DFT results

When TlBaBr3 (space group R-3) is calculated with r2SCAN+rVV10, the mass per unit volume is 4.78 g/cm3, the decomposition energy ΔEd (compound minus competing phases) is 106 meV per atom and the cohesive energy (E_coh) is 3.61 eV per atom.
We ran r2SCAN+rVV10 on CsGeTaS5 (space group P-1) and found that its net magnetic moment μ is 0.0 μ_B/atom.